formula & space group & case & theory & remark & result \\
\hline
W (110) on a LaAlO3 (10−10) substrate & - & - & r2SCAN+rVV10 & this method failed a lab check: a work of adhesion's change between two substrates & interfacial work of separation 1.67 J/m^2; min(W_sep, 2γ_metal) 1.67 J/m^2; contact angle 125 deg \\
GaZn2Zr & P4/mmm & (111) slab & r2SCAN meta-GGA & on (111), with the saddle 0.23 eV below the gas & r2SCAN E_act for surface dissociation of H2O (gas-phase initial state) 0.00 eV \\
BaCuGeSr & R3m & - & DFT (PBEsol) & - & direction-averaged ρλ 26.88 10⁻¹⁶ Ω m²; (ρλ)_ab 21.61 10⁻¹⁶ Ω m²; ρλ figure of merit for c-axis transport 52.54 10⁻¹⁶ Ω m²; Poisson's ratio (Voigt–Reuss–Hill average) 0.312 \\
B4Fe2Mn & Immm & - & r2SCAN with spin–orbit coupling & - & magnetic anisotropy energy density 0.70 MJ/m³; magnetic anisotropy ΔE 0.081 meV per magnetic atom \\
InGaS2 & R3m & - & HSE06+D3(BJ) & - & lowest zone-center optical phonon frequency (negative if imaginary) 25.86 cm-1 \\
F8NaNp2 & P-1 & - & r2SCAN meta-GGA & - & m(Np) 3.05 μB \\
N2SSr4 & Cmcm & 300 K & r2SCAN meta-GGA & - & 100 × F_cubic/F_harmonic at classical thermal displacements 18; percentage contribution of four-phonon processes to the scattering of heat-carrying phonons 14; coherence contribution to lattice thermal conductivity in percent 15 \\
OsFeP4 & P2/m & - & HSE06 hybrid DFT & - & highest zone-center phonon frequency of the computed cell 527.0 cm-1 \\
ordered Sr1.5Ca0.5PuN3 & C2/m & - & r2SCAN shifted to the HSE06 gap & - & RI at 589 nm (5° from the c axis) 2.71; index of refraction for b-polarized light (589 nm) 2.75; n (λ = 589 nm, E nearly ⊥ bc) 2.99 \\
LaCdSnH & P4/nmm & - & r2SCAN meta-GGA & - & total solar absorptance of an opaque surface 46 %; T_vis of a 10 nm film 16 %; width of the hyperbolic region 0.00 eV; mean ε2 over 800–2500 nm (interband only, no Drude term) 25 \\
Ca3Ni6PtB2 & R-3m & - & r2SCAN meta-GGA & - & Fermi-level density of states 0.18 per eV per atom \\
FeCo2Pt & I-4m2 & (100) surface, 7.2 Å film & DFT (PBEsol) & - & WF 4.85 eV \\
IrPd2Zn3 & P4/mmm & - & r2SCAN meta-GGA & - & shear modulus μ 63.4 GPa; Young's modulus E 170 GPa; Poisson ratio 0.34; theoretical density 12.1 g/cm3; bulk modulus B 181 GPa; universal anisotropy index A^U 2.0 \\
AuV & P21/m & - & DFT (PBEsol) & - & a-axis lattice constant 2.731 Å; b-axis length 2.742 Å; cell parameter along the c axis 8.080 Å; theoretical density 13.62 g/cm3; mean NN distance 2.602 Å; conventional unit-cell parameter β 92.77 deg \\
monolayer WSe2 on Hf(0001) & - & - & r2SCAN+rVV10 & - & unrelaxed work of separation W_sep 1.321 J/m^2; sheet-to-surface distance 2.516 Å; work function Φ of the contact 4.577 eV; vacuum level shift on adding the 2D layer -0.369 eV \\
At2Ce2Pb & P-3m1 & - & r2SCAN+rVV10 & - & effective mass of conduction electrons within the a–b plane 0.38 m0; electron m* (∥ c) 0.98 m0 \\
Na3Mg2NpS6 & C2/m & - & r2SCAN meta-GGA & - & C46 3.3 GPa \\
B4RhTm & Pbam & - & r2SCAN meta-GGA & - & ρλ along the worst axis 32.7 ×10⁻¹⁶ Ω m² \\
Mg14FeSn & P-6m2 & - & r2SCAN meta-GGA & - & main component V_zz of the EFG tensor at Fe -1.85 ×10²¹ V/m²; EFG asymmetry parameter η at the Fe site 0.00 \\
AgCaF6In & P42nm & electrons as charge carriers & HSE06 with spin–orbit coupling & - & Seebeck coefficient S at T = 900 K and doping concentration 1e+18 cm⁻³ -562 uV/K; Seebeck coefficient S at T = 900 K and doping concentration 1e+19 cm⁻³ -365 uV/K; Seebeck coefficient S at T = 900 K and doping concentration 1e+20 cm⁻³ -180 uV/K \\
BaCaMgP2 & Cmc21 & - & r2SCAN+rVV10 & - & main component V_zz of the EFG tensor at Ba -7.11 ×10²¹ V/m²; EFG asymmetry parameter η at the Ba site 0.99; unsigned quadrupole coupling constant (QCC) of Ba 40.5 MHz; highest nuclear quadrupole resonance frequency of barium 23.4 MHz; main component V_zz of the EFG tensor at Ca 1.92 ×10²¹ V/m²; EFG asymmetry parameter η at the Ca site 0.28 \\
MgS/Mg0.25Zn0.75Se interface, pseudomorphic on GaAs(001) & - & - & HSE06 with spin–orbit coupling & - & CBO (Mg0.25Zn0.75Se relative to MgS) -0.523 eV; VBO (MgS relative to Mg0.25Zn0.75Se) -1.47 eV; theoretical bandgap of MgS 4.53 eV; theoretical bandgap of Mg0.25Zn0.75Se 2.54 eV \\
As2Li4Y & R-3m & - & r2SCAN meta-GGA & - & net magnetic moment μ 0.00 Bohr magnetons per atom \\
Ag3F6Na3O6W2 & R-3 & - & r2SCAN meta-GGA & - & bulk modulus B_0 58 GPa \\